DFT results

Crystal & Symmetry & Theory & Bulk modulus [GPa] \\
\hline
BaSr$_{2}$CrF$_{8}$ & #2 & r²SCAN+U & 50 \\